First-principles data

| Formula | Method | Remark | Calculated pressure [GPa] |
|---|---|---|---|
| amorphous B78H22 (at.%, 1.967 g/cc) | r²SCAN+rVV10 | a learned potential made the glass; the alloy has partly unmixed | 1.9 |